formula	space group	system	functional	remark	result
MnFeTi(PO₄)₃	R3c, no. 161	-	r2SCAN+U	-	spacing between the uppermost valence band and the next one of like spin 0.00 eV
YInSe₃	R3c, no. 161	point defect Vac_Se⁰, simulation box of 30 atoms	HSE06	-	theoretical widest DOS gap near the Fermi level EF 1.613 eV; theoretical energy of the lowest unoccupied state relative to the highest occupied state 1.613 eV
FeNiPt2	P4/mmm	-	r2SCAN	-	Fe 3d orbital occupancy per atom 6.4; occupied Fe 3d band center relative to the Fermi level -4.14 eV; Ni 3d orbital occupancy per atom 8.8; occupied Ni 3d band center relative to the Fermi level -2.20 eV; Pt 5d orbital occupancy per atom 9.0; occupied Pt 5d band center relative to the Fermi level -3.93 eV
Sc₃GeN₂	P6₃/mmc, no. 194	-	HSE06 (on a learned potential's structures, which DFT didn't relax again where its forces were small, with any size correction from that potential's own relaxations, and in HSE06's lattice)	-	lowest barrier to long-range interstitial Cu migration with the HSE06 hybrid functional 0.761 eV
Cu2MgSiTe4	I-42m	-	GW (G₀W₀@r2SCAN)	-	QP weight at the VBM 0.73; QP renormalization factor Z_CBM 0.77
Sb₃AsTe₆	P2₁/m, no. 11	negative charge carriers (e⁻)	r2SCAN+SOC	The undoped crystal's own electrons and holes change the coefficient by 10 μV/K or more up to 10¹⁸ per cm³ at 300 K, up to 10¹⁹ at 600 K and up to 10²⁰ at 900 K, and the second set's often at heavier doping and lower temperature too. Those values hang on the gap, and on giving electrons and holes the same relaxation time. r2SCAN usually makes a gap too narrow. HSE06 gives these bands a gap of 0.28 eV	maximum S²σ/τ at 300 K 3.7 ×10¹⁰ W/(m K² s); maximum S²σ/τ at 600 K 9.5 ×10¹⁰ W/(m K² s); maximum S²σ/τ at 900 K 15 ×10¹⁰ W/(m K² s)
V₂Pt₃Se₅Te₅	Cm, no. 8	two-dimensional (2D) nanosheet, 2L	rVV10	-	total magnetic moment per atom 0.12 Bohr magnetons per atom
MgCuGa	Imma	-	r2SCAN	-	elastic tensor component C44 48.5 GPa; elastic tensor component C55 68.6 GPa; elastic tensor component C66 30.9 GPa